Calculated properties

Q: What does r²SCAN give for K2Li14Zr3O14 [Immm]?
A: The occupation n_3p per K atom is 6.0, the occupied K 3p band centre relative to the VBM is -12.82 eV, the occupation n_4d per Zr atom is 1.9, the occupied Zr 4d band centre relative to the VBM is -2.52 eV, the occupation n_2p per O atom is 5.2 and the occupied O 2p band centre relative to the VBM is -1.43 eV.

Q: What does r²SCAN give for LaRh3P [I4mm]?
A: The occupation n_5d per La atom is 2.1, the normalized first moment of the occupied La 5d projected density of states about EF is -2.66 eV, the occupation n_4f per La atom is 0.2, the normalized first moment of the occupied La 4f projected density of states about EF is -1.67 eV, the occupation n_4d per Rh atom is 8.3 and the normalized first moment of the occupied Rh 4d projected density of states about EF is -2.38 eV.

Task: estimate the r²SCAN result for SrPtGa [Pnma].
Answer: occupation n_5d per Pt atom 9.2, normalized first moment of the occupied Pt 5d projected density of states about EF -3.18 eV, occupation n_4s per Ga atom 1.5, normalized first moment of the occupied Ga 4s projected density of states about EF -6.31 eV, occupation n_4p per Ga atom 2.4 and normalized first moment of the occupied Ga 4p projected density of states about EF -2.71 eV

Task: estimate the r²SCAN result for Ba3Pd2 [R-3c].
Answer: occupation n_5p per Ba atom 6.0, normalized first moment of the occupied Ba 5p projected density of states about EF -14.13 eV, occupation n_4d per Pd atom 9.7 and normalized first moment of the occupied Pd 4d projected density of states about EF -2.74 eV

Q: What does r²SCAN+U give for EuAmZrTiO6 [F-43m]?
A: The occupation n_5d per Eu atom is 0.8, the normalized first moment of the occupied Eu 5d projected density of states about EF is -5.49 eV, the occupation n_4f per Eu atom is 6.9, the normalized first moment of the occupied Eu 4f projected density of states about EF is -0.17 eV, the occupation n_6d per Am atom is 0.8 and the normalized first moment of the occupied Am 6d projected density of states about EF is -5.57 eV.

Q: What does r²SCAN give for CsCl-type LaZn [Pm-3m]?
A: The occupation n_5d per La atom is 2.7, the normalized first moment of the occupied La 5d projected density of states about EF is -1.57 eV, the occupation n_4f per La atom is 0.2, the normalized first moment of the occupied La 4f projected density of states about EF is -0.96 eV, the occupation n_3d per Zn atom is 9.9 and the normalized first moment of the occupied Zn 3d projected density of states about EF is -7.19 eV.

Q: What does r²SCAN give for Y2MnIr3Ge4 [P-4m2]?
A: The occupation n_4s per Ge atom is 1.4, the normalized first moment of the occupied Ge 4s projected density of states about EF is -9.56 eV, the occupation n_4p per Ge atom is 2.9 and the normalized first moment of the occupied Ge 4p projected density of states about EF is -3.92 eV.

Task: estimate the r²SCAN result for Ca3NiAu [C2/m].
Answer: occupation n_3d per Ni atom 9.1, normalized first moment of the occupied Ni 3d projected density of states about EF -1.62 eV, occupation n_5d per Au atom 9.9 and normalized first moment of the occupied Au 5d projected density of states about EF -4.77 eV

Task: estimate the r²SCAN+rVV10 result for C12H12N4S2 [P21/c].
Answer: occupation n_3p per S atom 3.9 and occupied S 3p band centre relative to the VBM -2.63 eV

Q: What does r²SCAN+rVV10 give for AuTaTe5 [Cmcm]?
A: The occupation n_5d per Au atom is 9.5, the normalized first moment of the occupied Au 5d projected density of states about EF is -5.35 eV, the occupation n_5d per Ta atom is 4.0, the normalized first moment of the occupied Ta 5d projected density of states about EF is -3.08 eV, the occupation n_5s per Te atom is 1.9 and the normalized first moment of the occupied Te 5s projected density of states about EF is -11.62 eV.

Q: What does r²SCAN give for IrPd2In3 [Cmmm]?
A: The occupation n_5d per Ir atom is 8.2, the normalized first moment of the occupied Ir 5d projected density of states about EF is -2.60 eV, the occupation n_4d per Pd atom is 9.4, the normalized first moment of the occupied Pd 4d projected density of states about EF is -3.42 eV, the occupation n_5s per In atom is 1.0 and the normalized first moment of the occupied In 5s projected density of states about EF is -7.03 eV.

Task: estimate the r²SCAN+U result for MgCoMnO4 [P2/m].
Answer: occupation n_3d per Co atom 7.2, occupied Co 3d band centre relative to the VBM -2.45 eV, occupation n_3d per Mn atom 4.8, occupied Mn 3d band centre relative to the VBM -4.19 eV, occupation n_2p per O atom 5.1 and occupied O 2p band centre relative to the VBM -3.20 eV

Task: estimate the r²SCAN result for VRu2Pd [P4/mmm].
Answer: occupation n_3d per V atom 3.8, normalized first moment of the occupied V 3d projected density of states about EF -2.14 eV, occupation n_4d per Ru atom 7.3, normalized first moment of the occupied Ru 4d projected density of states about EF -2.74 eV, occupation n_4d per Pd atom 9.1 and normalized first moment of the occupied Pd 4d projected density of states about EF -4.13 eV

Q: What does r²SCAN+rVV10 give for C10H9NO6Zn [P-1]?
A: The occupation n_2p per C atom is 2.5, the occupied C 2p band centre relative to the VBM is -4.68 eV, the occupation n_2p per O atom is 4.8 and the occupied O 2p band centre relative to the VBM is -3.00 eV.

Task: estimate the r²SCAN result for Sc6SiP2Te3 [C2/m].
Answer: occupation n_3d per Sc atom 1.8, normalized first moment of the occupied Sc 3d projected density of states about EF -2.78 eV, occupation n_3p per Si atom 3.4, normalized first moment of the occupied Si 3p projected density of states about EF -2.04 eV, occupation n_3p per P atom 4.1 and normalized first moment of the occupied P 3p projected density of states about EF -3.44 eV

Q: What does r²SCAN give for BaMnPoO6 [P312]?
A: The occupation n_2p per O atom is 5.0 and the occupied O 2p band centre relative to the VBM is -2.12 eV.